{"compound": "Ta4BP", "space_group": "P4/mcc", "method": "DFT-r2SCAN", "energy above hull [meV/atom]": 90, "cohesive energy [eV/atom]": 7.58, "states at Fermi level [per eV per atom]": 0.34, "unenhanced Sommerfeld coefficient [mJ/(mol K²)]": 4.74, "density [g/cm³]": 14.64, "formation energy with spin-orbit coupling [eV/atom]": -0.692}
{"compound": "Au9In4 with 4 of 36 Au atoms replaced by Pt", "method": "DFT-r2SCAN", "volume change on forming from the elements [%]": -6.70, "heat of formation [eV/atom]": -0.204, "energy above competing phases [eV/atom]": 0.024}
{"compound": "cubic perovskite CaCrO3", "method": "PBEsol+DMFT", "remark": "not the ground state", "electronic heat capacity coefficient γ [mJ/(mol K²)]": 23.540}
{"compound": "HgCd3S4", "space_group": "P-43m", "method": "r2SCAN+rVV10, harmonic", "ratio of the lowest phonon gap's upper edge to its lower (1 if there is no gap) by r2SCAN": 1.59, "zero-point energy by r2SCAN [meV per atom]": 31.4, "vibrational entropy at 298 K by r2SCAN [J/(mol K)]": 307.2}
{"compound": "omega-Hf", "method": "DFT-r2SCAN", "isochoric heat capacity (50 K) [J/(mol K)]": 12.3, "isochoric heat capacity (100 K) [J/(mol K)]": 20.4, "isochoric heat capacity (200 K) [J/(mol K)]": 23.7, "isochoric heat capacity (298 K) [J/(mol K)]": 24.4, "isochoric heat capacity (600 K) [J/(mol K)]": 24.8, "isochoric heat capacity (1000 K) [J/(mol K)]": 24.9, "experimental value": "Hf (P63/mmc): heat capacity 25.52 J/(mol K) (298.15 K)"}
{"compound": "Ti2Mo5Co", "space_group": "Pmmm", "system": "+1% uniaxial strain along [100]", "method": "PBEsol+DMFT", "electronic heat capacity coefficient γ [mJ/(mol K²)]": 19.288}
{"compound": "Mg4RhSn2", "space_group": "Cmmm", "method": "DFT-r2SCAN", "energy above hull [meV/atom]": 112, "cohesive energy [eV/atom]": 2.96, "states at Fermi level [per eV per atom]": 0.28, "unenhanced Sommerfeld coefficient [mJ/(mol K²)]": 4.55, "density [g/cm³]": 4.94, "formation energy with spin-orbit coupling [eV/atom]": -0.273}
{"compound": "NdPtGa", "space_group": "Pnma", "method": "DFT-r2SCAN", "remark": "4f levels left out", "energy above hull [meV/atom]": 0.0, "states at Fermi level [per eV per atom]": 0.54, "unenhanced Sommerfeld coefficient [mJ/(mol K²)]": 3.78, "density [g/cm³]": 10.92, "formation energy with spin-orbit coupling [eV/atom]": -1.115}
{"compound": "CsRh5Te8", "space_group": "C2/m", "method": "r2SCAN+rVV10", "energy above hull [meV/atom]": 12, "cohesive energy [eV/atom]": 4.10, "states at Fermi level [per eV per atom]": 0.34, "unenhanced Sommerfeld coefficient [mJ/(mol K²)]": 11.1, "density [g/cm³]": 7.68, "formation energy with spin-orbit coupling [eV/atom]": -0.530}
{"compound": "NbRu4Co3", "space_group": "Cmm2", "system": "at 1.5 GPa", "method": "PBEsol+DMFT", "electronic heat capacity coefficient γ [mJ/(mol K²)]": 30.112}
{"compound": "LiNi3", "space_group": "Pm-3m", "method": "PBEsol+DMFT", "electronic heat capacity coefficient γ [mJ/(mol K²)]": 30.696}
{"compound": "PdTe5", "space_group": "P2/m", "method": "r2SCAN+rVV10", "energy above hull [meV/atom]": 29, "cohesive energy [eV/atom]": 2.97, "states at Fermi level [per eV per atom]": 0.38, "unenhanced Sommerfeld coefficient [mJ/(mol K²)]": 5.34, "density [g/cm³]": 7.19, "formation energy with spin-orbit coupling [eV/atom]": -0.142}
{"compound": "Na5NpO6", "space_group": "C2/m", "method": "DFT-r2SCAN", "vibrational entropy (50 K) [J/(mol K)]": 18, "vibrational entropy (100 K) [J/(mol K)]": 67, "vibrational entropy (200 K) [J/(mol K)]": 179, "vibrational entropy (298 K) [J/(mol K)]": 271, "vibrational entropy (600 K) [J/(mol K)]": 461, "vibrational entropy (1000 K) [J/(mol K)]": 608}
{"compound": "W2VSi6", "space_group": "Fmmm", "method": "PBEsol+DMFT", "electronic heat capacity coefficient γ [mJ/(mol K²)]": 7.434}
{"compound": "amorphous 90.1HfO2-5.5Y2O3-4.4La2O3 (mol%)", "method": "r2SCAN+rVV10", "remark": "a learned potential made the glass", "vibrational entropy at 300 K [k_B per atom]": 2.51, "zero-point energy [meV/atom]": 65.4}
{"compound": "Sc2MgC", "space_group": "P6_3/mmc", "method": "DFT-r2SCAN", "energy above hull [meV/atom]": 8, "cohesive energy [eV/atom]": 4.79, "states at Fermi level [per eV per atom]": 0.37, "unenhanced Sommerfeld coefficient [mJ/(mol K²)]": 3.48, "density [g/cm³]": 2.70}
{"compound": "CdSiAs2", "space_group": "P-4m2", "method": "PET-OMAD-S (machine-learned potential)", "lowest optical phonon at the zone centre (negative if imaginary) [cm⁻¹]": 59.97, "mean linear thermal expansion coefficient at 300 K [10⁻⁶/K]": 3.597, "mean Grüneisen parameter at 300 K": 0.436, "heat capacity at constant pressure at 300 K [J/(mol K)]": 91.96, "entropy at 298.15 K [J/(mol K)]": 137.48, "experimental value": "CdSiAs2 (I-42d): standard entropy 150.8 J/(mol K)"}
{"compound": "CoSnSb", "space_group": "F-43m", "method": "DFT-r2SCAN", "energy above hull [meV/atom]": 149, "cohesive energy [eV/atom]": 3.42, "states at Fermi level [per eV per atom]": 0.51, "unenhanced Sommerfeld coefficient [mJ/(mol K²)]": 3.60, "density [g/cm³]": 8.40, "formation energy with spin-orbit coupling [eV/atom]": 0.090}
{"compound": "SrGa2SnO6", "space_group": "R-3", "method": "DFT-r2SCAN", "isochoric heat capacity (50 K) [J/(mol K)]": 29, "isochoric heat capacity (100 K) [J/(mol K)]": 76, "isochoric heat capacity (200 K) [J/(mol K)]": 151, "isochoric heat capacity (298 K) [J/(mol K)]": 192, "isochoric heat capacity (600 K) [J/(mol K)]": 232, "isochoric heat capacity (1000 K) [J/(mol K)]": 243}
{"compound": "Hf4TiAl3", "space_group": "Fmmm", "method": "PBEsol+DMFT", "electronic heat capacity coefficient γ [mJ/(mol K²)]": 27.664}
{"compound": "Ca2Mg3Rh2", "space_group": "C2/m", "method": "DFT-r2SCAN", "energy above hull [meV/atom]": 9, "cohesive energy [eV/atom]": 3.27, "states at Fermi level [per eV per atom]": 0.48, "unenhanced Sommerfeld coefficient [mJ/(mol K²)]": 7.91, "density [g/cm³]": 3.91}
{"compound": "FeH3", "space_group": "Pm-3m", "method": "DFT-r2SCAN", "energy above hull [meV/atom]": 391, "cohesive energy [eV/atom]": 2.53, "states at Fermi level [per eV per atom]": 0.30, "unenhanced Sommerfeld coefficient [mJ/(mol K²)]": 2.84, "density [g/cm³]": 5.17}
{"compound": "NiVO4", "space_group": "C2/m", "system": "-1.5% uniaxial strain along [010]", "method": "PBEsol+DMFT", "electronic heat capacity coefficient γ [mJ/(mol K²)]": 21.774}
{"compound": "Pb2(BO3)F", "space_group": "P63/m", "method": "DFT-r2SCAN", "vibrational entropy (50 K) [J/(mol K)]": 31.5, "vibrational entropy (100 K) [J/(mol K)]": 77.0, "vibrational entropy (200 K) [J/(mol K)]": 144.9, "vibrational entropy (298 K) [J/(mol K)]": 194.6, "vibrational entropy (600 K) [J/(mol K)]": 296.1, "vibrational entropy (1000 K) [J/(mol K)]": 379.4}
{"compound": "CaAuSn", "space_group": "Imm2", "method": "DFT-r2SCAN", "energy above hull [meV/atom]": 7, "cohesive energy [eV/atom]": 3.72, "states at Fermi level [per eV per atom]": 0.33, "unenhanced Sommerfeld coefficient [mJ/(mol K²)]": 2.34, "density [g/cm³]": 8.20, "formation energy with spin-orbit coupling [eV/atom]": -0.806}
{"compound": "Sr2Rh3AuSn4", "space_group": "P-4m2", "method": "DFT-r2SCAN", "energy above hull [meV/atom]": 61, "cohesive energy [eV/atom]": 4.26, "states at Fermi level [per eV per atom]": 0.57, "unenhanced Sommerfeld coefficient [mJ/(mol K²)]": 13.3, "density [g/cm³]": 8.37, "formation energy with spin-orbit coupling [eV/atom]": -0.623}
{"compound": "Ti3Pd4", "space_group": "R-3", "method": "DFT-r2SCAN", "energy above hull [meV/atom]": 42, "cohesive energy [eV/atom]": 4.91, "states at Fermi level [per eV per atom]": 0.80, "unenhanced Sommerfeld coefficient [mJ/(mol K²)]": 13.16, "density [g/cm³]": 8.69}
{"compound": "La2YMgTe5", "space_group": "Cmc2_1", "method": "r2SCAN+rVV10", "energy above hull [meV/atom]": 38, "cohesive energy [eV/atom]": 4.61, "states at Fermi level [per eV per atom]": 0.32, "unenhanced Sommerfeld coefficient [mJ/(mol K²)]": 6.75, "density [g/cm³]": 6.02, "formation energy with spin-orbit coupling [eV/atom]": -1.590}
{"compound": "LaMnGe2", "space_group": "Cmcm", "method": "DFT-r2SCAN", "energy above hull [meV/atom]": 15, "cohesive energy [eV/atom]": 4.41, "states at Fermi level [per eV per atom]": 0.37, "unenhanced Sommerfeld coefficient [mJ/(mol K²)]": 3.48, "density [g/cm³]": 6.62}
{"compound": "CoBiTe", "space_group": "Pmn2_1", "method": "PBEsol+DMFT", "electronic heat capacity coefficient γ [mJ/(mol K²)]": 4.020}
{"compound": "B20 MnSi", "method": "PBEsol+DMFT", "electronic heat capacity coefficient γ [mJ/(mol K²)]": 13.266, "experimental value": "Sommerfeld coefficient 36.4 mJ/(mol K²) (heat capacity)"}
{"compound": "ScCo2P2", "space_group": "P4/nmm", "method": "DFT-r2SCAN", "energy above hull [meV/atom]": 71, "cohesive energy [eV/atom]": 4.97, "states at Fermi level [per eV per atom]": 0.45, "unenhanced Sommerfeld coefficient [mJ/(mol K²)]": 5.30, "density [g/cm³]": 5.85}